CaCo2GeC in Cmcm by r2SCAN -> energy above hull 96 meV/atom, cohesive energy 4.81 eV/atom, states at Fermi level 0.45 per eV per atom, unenhanced Sommerfeld coefficient 5.30 mJ/(mol K²), density 5.95 g/cm³